Simulation summary

anisotropic Eliashberg theory in r2SCAN predicts that In₃O (space group P3̄m1) (spin-orbit: if heavy) has an anisotropic Migdal–Eliashberg critical temperature Tc (r²SCAN, SOC-corrected where applicable) of 6.2 K. anisotropic Eliashberg theory in r2SCAN predicts that CdRuSc₂ (space group P4/mmm) has an anisotropic Migdal–Eliashberg critical temperature Tc (r²SCAN, SOC-corrected where applicable) of 0.0 K. anisotropic Eliashberg theory in r2SCAN gives AlYC (space group Cmcm) an anisotropic Migdal–Eliashberg critical temperature Tc (r²SCAN, SOC-corrected where applicable) of 0.0 K. anisotropic Eliashberg theory in r2SCAN predicts that LiBaC12 (space group P6/mmm) (spin-orbit: if heavy) has an anisotropic Migdal–Eliashberg critical temperature Tc (r²SCAN, SOC-corrected where applicable) of 0.7 K.